{"compound": "ordered Ba₀.₁₂₅Sr₀.₈₇₅Si₂", "space_group": "Pm", "method": "PBEsol", "mean electron mass [electron masses]": 0.32}
{"compound": "MnRu₂Ta", "space_group": "P4/mmm", "method": "r2SCAN + spin-orbit coupling", "magnetic anisotropy constant [MJ/m³]": 0.90}
{"compound": "Y2CoRhO6", "space_group": "P21/c", "method": "r2SCAN+U", "elastic constant (C11) [GPa]": 296, "elastic constant (C12) [GPa]": 194, "elastic constant (C13) [GPa]": 125, "elastic constant (C22) [GPa]": 355, "elastic constant (C23) [GPa]": 145, "elastic constant (C33) [GPa]": 371}
{"compound": "Zr6RhGe2", "space_group": "P-62m", "method": "r2SCAN", "resistivity times mean free path along worst axis [×10⁻¹⁶ Ω m²]": 19.0}
{"compound": "silver gallium telluride", "space_group": "P-4m2", "method": "PBEsol", "remark": "without LO-TO splitting", "top optical phonon [cm⁻¹]": 215}
{"compound": "MoWIr2Co4", "space_group": "Amm2", "system": "1 + 1 superlattice", "method": "r2SCAN", "volume [Å³ per atom]": 13}
{"compound": "NbW", "space_group": "P4/nmm", "system": "Nb_W⁰, 32-atom supercell, W-rich conditions", "method": "r2SCAN", "defect formation energy [eV]": 0.2}
{"compound": "CoDyIn₅", "space_group": "P4/mmm", "method": "r2SCAN", "nearest neighbours (Co–In) [Å]": 2.68, "nearest neighbours (Dy–In) [Å]": 3.21}
{"compound": "Ag₂GeS₂Se₂Zn", "space_group": "Fmm2", "method": "SevenNet-0 (machine-learned potential)", "bulk modulus [GPa]": 49}
{"compound": "Al₂Co₄FeZr", "space_group": "I4₁/amd", "method": "r2SCAN", "energy of formation [eV per atom]": -0.4}
{"compound": "Cs₂I₅Sc", "space_group": "P4/mmm", "system": "-1.5% axial strain in the [001] direction", "method": "r2SCAN", "volume [Å³ per atom]": 50}
{"compound": "C₂₀H₂₀Cl₂CoN₄O₁₀", "space_group": "P-1", "method": "HSE06", "calculated band gap [eV]": 3.5}